Compound; Space group; Method; Remark; Result; experiment
NbCo2B2; Cmc21; r2SCAN meta-GGA; metallic, and in good metals electrons carry most of the heat; "ratio of bulk modulus to shear modulus 1.86; vl 7.66 km s⁻¹; S-wave velocity VS 4.28 km s⁻¹; average acoustic velocity 4.77 km s⁻¹; TD 667 K; minimum lattice thermal conductivity 2.0 W m⁻¹ K⁻¹"; -
BiMnO5P; P-1, no. 2; r2SCAN+U; -; separation of the two highest valence bands in the VBM spin channel 0.00 eV; -
RuTiSr2O6; P4/mmm, no. 123; r2SCAN meta-GGA; -; Curie–Weiss temperature 407 K; SrRu0.5Ti0.5O3 (alloy): Curie-Weiss temperature 138.6 K (polycrystal, Curie-Weiss fit)
TaAuAgCsTe4; Ama2, no. 40; HSE06 hybrid DFT; -; theoretical energy band gap 1.9 eV; -